First-principles data

Compound	Symmetry	Method	Estimated energy of Ce³⁺'s lowest 4f-5d absorption [eV]
AlLaSrO4	P212121	r²SCAN+U ΔSCF, scaled to measurement	3.49